Q: What does MS2 give for NaCeP2Se6 (P21/c)?
A: The total magnetic moment per atom is 0.10 μB per atom.

Q: What does DFT (r2SCAN) give for NaPO3NH3 (P63)?
A: The total magnetic moment per atom is 0.00 μB per atom.